Simulation summary

Compound	Symmetry	Case	Functional	Effective mass of electrons [m_0]
Ba2PrRuO6	C2/m	-	r2SCAN	0.89
ordered Al2CS0.5Se0.5	#82	-	PBEsol	0.31
B5PAs3Sb	#160	-	LDA	0.31
C8H2Br4S2	#15	-	r2SCAN+rVV10	1.60
Cd3SSe2	#156	-	HSE06	0.13
Mg2AgInSe4	I-42m	-	MS-B86bl	0.16
C10H10N2O8	#2	-	r2SCAN+rVV10	5.90
Na3Sc2TcO6	C2/m	-	r2SCAN	5.60
KLuBeSe3	#63	-	r2SCAN+rVV10	0.51
LuSbO4	#65	-	vdW-DF-cx	0.25
Zn3InAlS6	#146	-	r2SCAN+D4	0.26
Ba2In2O5	C2/m	-	r2SCAN	0.34
RbScTe2	R-3m	-	AM05	0.62
C6H15BrN3NaO3	#159	-	r2SCAN+rVV10	0.58
SrCa2V2O8	#148	-	r2SCAN	6.00
Ba2Cu2ThS5	#12	-	r2SCAN	0.64
Li3PaGe2Se6	#12	-	r2SCAN	38.00
Ag3TeS3I	#160	-	r2SCAN+rVV10	0.29
La2SiBr2	#166	-	HSE06+D3	0.38
TlYCdCl6	#163	-	r2SCAN+rVV10	0.81
CsAgPdCl6	#149	-	r2SCAN+rVV10	6.60
NaSrI2Br	#11	-	r2SCAN+rVV10	0.60
Fr4CdAs2	#166	-	r2SCAN+rVV10	0.23
Ac(OH)2Cl	#11	-	r2SCAN	0.40
NaAg3HfTe4	#215	+1.6% axial strain in the [001] direction	HSE06	0.88
Cs4HI2Br	#10	-	r2SCAN+rVV10	0.71
Sr2SnSe4	#40	-	r2SCAN+rVV10	0.59
Zn2AlAsO6	C2/c	-	r2SCAN	0.32
SiCl4 (silicon tetrachloride)	#217	0.5 GPa	TASK	4.08
Ba2CdS3	#71	-	r2SCAN	0.34
Cs2UCl5F	#8	-	r2SCAN+U	21.00
TlCuCrCl6	#5	-	r2SCAN+U+rVV10	26.00